First-principles data

Q: What does DFT (r2SCAN) give for Zn8TeSe7 in F-43m, #216 (remark: without LO-TO splitting)?
A: The maximum zone-center phonon frequency (no LO-TO splitting) is 212 cm^-1.

Q: What does r2SCAN+rVV10 give for Ba6Se5S in C2/m, #12?
A: The ΔE_hull is 3 meV atom⁻¹, the E_coh is 4.90 eV atom⁻¹ and the mass density is 4.88 g/cm3.

Task: estimate the DFT (r2SCAN) result for Au6InSb in Pmm2, #25 (-1.5% strain applied along the [100] axis).
Answer: maximum distance from Sb to its first-shell neighbors 3.075 Å

Task: estimate the DFT (r2SCAN) result for NaLiNb2Se4 in P-3m1, #164 (calculated at 300 K).
Answer: median speed of the phonons responsible for heat conduction along the easiest heat-flow direction 2.1 km s⁻¹ and median lifetime of the phonons responsible for heat conduction along the easiest heat-flow direction 12 ps

Task: estimate the DFT (r2SCAN) result for SrMgAu2Ga in I-4m2.
Answer: resistivity × MFP, worst axis 20.4 ×10⁻¹⁶ Ω m²

Q: What does r2SCAN with HSE06 band edges give for Ca at the Na position in Na2PdO2 in Immm, #71 (growth conditions most conducive to defect formation) (remark: further charges may be stable)?
A: The E_f(q = 0, EF = E_VBM) is 1.92 eV.

Q: What does r2SCAN+U give for ZnMo2O4 in P-1, #2?
A: The net magnetization is 0.00 μB per atom.

Q: What does r2SCAN+rVV10 give for Na8Sb2Po in Immm, #71?
A: The hole effective mass along a is 0.28 m_e, the hole effective mass along b is 1.6 m_e and the hole effective mass along [001] is 9.0 m_e.

Q: What does r2SCAN+DMFT at 600 K give for Ca2IrN2 in I4/mmm, #139?
A: The percentage of magnetic-ion-derived states at the poorer edge of the DMFT gap Eg, reported as 0 if Eg is zero or set by a wide band is 0.00 %.

Task: estimate the r2SCAN+rVV10 result for RaGdCl5 in C2/c.
Answer: principal component of the electric field gradient at the radium site 7.36 ×10²¹ V/m², η of the EFG at Ra 0.70, principal component of the electric field gradient at the gadolinium site -9.32 ×10²¹ V/m², η of the EFG at Gd 0.98, Gd quadrupolar coupling magnitude 286 MHz and highest Gd NQR frequency 164 MHz

Q: What does DFT (r2SCAN) give for Mg2Ni2Ga in C2/c, #15?
A: The Ni quadrupolar coupling magnitude is 13.7 MHz, the highest Ni NQR frequency is 6.91 MHz, the principal component of the electric field gradient at the gallium site is -9.51 ×10²¹ V/m², the η of the EFG at Ga is 0.40, the Ga quadrupolar coupling magnitude is 39.3 MHz and the highest Ga NQR frequency is 20.2 MHz.

Task: estimate the r2SCAN+rVV10 result for AgInSnSe4 in I-4.
Answer: upper limit of the phonon spectrum 249 cm^-1, highest zone-center longitudinal optical phonon frequency 249 cm^-1, mean phonon frequency 130 cm^-1, Debye temperature from the first moment of the phonon density of states 249 K, largest phonon band gap 19 cm^-1 and zero-point energy 24.1 meV atom⁻¹

Q: What does DFT (r2SCAN) give for Fe6RhPd in Cmmm?
A: The lightness (L*) is 80, the a* is 2, the color parameter b* is 4 and the C*ab is 4.

Task: estimate the hybrid DFT (HSE06) result for RbKFe2P2 in P4mm, #99.
Answer: calculated energy gap 0.00 eV

Task: estimate the r2SCAN+rVV10 result for Li3Ti8Co3Ni6Sn8 in R3m, #160.
Answer: E_form -0.48 eV atom⁻¹

Q: What does DFT (r2SCAN) give for Ta2Zn3Al3 in Pmmm (remark: metallic, and in good metals electrons carry most of the heat)?
A: The Pugh's ductility index (B/G) is 1.57, the longitudinal wave speed cL is 5.48 km s⁻¹, the transverse wave speed cT is 3.22 km s⁻¹, the mean acoustic wave velocity is 3.57 km s⁻¹, the θ_Debye is 430 K and the minimal lattice thermal conductivity (k_min) is 1.1 W/mK.

Task: estimate the r2SCAN+rVV10 result for Sr5Bi3 in P6_3/mcm, #193.
Answer: relative change in cell parameter a (%) for a relative volume change of 1% 0.22 and axial strain εc (%) at a volume strain of 1% 0.56

Q: What does a learned potential, at 300 K with vibrations, on a structure that the potential relaxed and DFT didn't give for PmPd5P in P4/mmm, #123?
A: The vibrationally corrected equilibrium volume at room temperature (machine learning interatomic potential) is 16.41 Å³ per atom.

Task: estimate the DFT (r2SCAN) result for AgPtF6 in P-1, #2 (calculated at 300 K).
Answer: 50% quantile of the κL-weighted phonon frequency distribution for a 100 nm grain size 42 cm^-1 and 90% quantile of the κL-weighted phonon frequency distribution for a 100 nm grain size 103 cm^-1

Task: estimate the r2SCAN+U result for FrCrVF6 in Imma, #74.
Answer: principal component of the electric field gradient at the vanadium site -2.75 ×10²¹ V/m², η of the EFG at V 0.57, V quadrupolar coupling magnitude 3.45 MHz and highest V NQR frequency 0.715 MHz

Task: estimate the r2SCAN+rVV10 result for Sr2TeI2 in P-3m1 (at 300 K).
Answer: median velocity of phonons carrying heat along the worst-conducting direction 0.52 km s⁻¹ and median lifetime of heat-carrying phonons along the direction of lowest thermal conductivity 20 ps

Q: What does DFT (PBEsol) give for Li4Zn3 in I4/mmm, #139?
A: The density of states within about 0.2 eV of the Fermi energy is 0.335 states/eV per atom.

Task: estimate the SevenNet-l3i5 (machine-learned potential) result for Pb at the Pt position in TiWCoPt in Pmmm, #47 (sublattice concentration 1/8).
Answer: substitutional energy 2.89 eV

Task: estimate the r2SCAN+rVV10 result for IrTa2O7 in P4/mbm, #127.
Answer: V/N 12.7 Å³ per atom

Q: What does rVV10 give for Ti2S3Te in P3m1, #156?
A: The lowest zone-center optical phonon frequency (negative if imaginary) is 30.51 cm^-1.

Q: What does DFT (r2SCAN) give for ZnPt(CN)6 in Fm-3m, #225?
A: The bulk modulus K is 58 GPa.

Q: What does r2SCAN+rVV10 give for PdTeBr2 in P-1?
A: The Pd–Br nearest-neighbor distance is 2.58 Å, the Pd–Te nearest-neighbor distance is 2.58 Å and the Te–Br nearest-neighbor distance is 2.64 Å.

Q: What does AM05 give for CaHgI2 in R-3m, #166 (remark: doubtful)?
A: The hole effective mass (harmonic mean over directions) is 0.689 m_e.

Q: What does DFT (r2SCAN) give for Rh4Sn3Ge in Pm, #6?
A: The real part of the dielectric function at 633 nm is -1.0 and the ε″(633 nm) is 17.

Q: What does r2SCAN+rVV10 give for FeTa2S4 in P-3m1?
A: The Fermi-level DOS including spin-orbit effects is 0.30 per eV per atom and the cohesive energy Ec including the spin-orbit interaction is 5.73 eV atom⁻¹.

Task: estimate the r2SCAN+U result for LiCu(SO4)F in C2/c.
Answer: number of electrons in occupied 3d states per Cu atom 9.1, normalized first moment of the occupied Cu 3d projected density of states about the VBM -2.93 eV, number of electrons in occupied 3p states per S atom 1.2, normalized first moment of the occupied S 3p projected density of states about the VBM -6.27 eV, number of electrons in occupied 2p states per O atom 4.9 and normalized first moment of the occupied O 2p projected density of states about the VBM -3.04 eV

Q: What does DFT (r2SCAN) give for the (101) surface of HfPdSi in Pnma?
A: The work function φ is 3.93 eV.